First-principles data

## Er2Ge2O7 (P41212), Er on Ge's site
r²SCAN with HSE06 band edges results
remark: further charges may be stable
FWHM at 300 K of the luminescence from electron capture by a centre of charge 0: 0.75 eV

## gallium(II) sulfide (GaS) (P-6m2, #187), substitutional Br on the S site (Br_S), site 2i at 2/3 1/3 0.15
r²SCAN+rVV10 with HSE06 band edges results
emission FWHM at 300 K for hole capture in charge state 0: 0.45 eV

## Ca3Al2P4 (C2/c, #15), substitutional Ni on the Al site (Ni_Al)
r²SCAN with HSE06 band edges results
emission FWHM at 300 K for hole capture in charge state -2: 0.29 eV

## Ca2ScSbO6 (P21/c), Li on Ca's site
r²SCAN with HSE06 band edges results
remark: further charges may be stable
FWHM at 300 K of the luminescence from electron capture by a centre of charge 0: 0.68 eV

## magnesium pyrovanadate (Mg2V2O7) (P-1, #2), substitutional Al on the Mg site (Al_Mg), site 2i at 0.01 0.29 0.08
r²SCAN with HSE06 band edges results
remark: further charges may be stable
emission FWHM at 300 K for hole capture in charge state 0: 0.69 eV

## 3R-MoTe2 (R3m), Re on Mo's site
r²SCAN+rVV10 with HSE06 band edges results
emission FWHM at 300 K for hole capture in charge state 0: 0.23 eV

## Ba2AsSe3Br (Pnma, #62), substitutional K on the Ba site (K_Ba), site 4c at 0.13 0.25 0.14
r²SCAN+rVV10 with HSE06 band edges results
remark: further charges may be stable
FWHM at 300 K of the luminescence from electron capture by a centre of charge 0: 0.36 eV

## BaTiO3 (Amm2), N on O's site, site 4e at 0.5 0.24 0.27
r²SCAN with HSE06 band edges results
remark: By its imaginary polar vibration the perfect crystal would distort at 0 K, and these numbers are for the undistorted form
FWHM at 300 K of the luminescence from electron capture by a centre of charge 0: 0.65 eV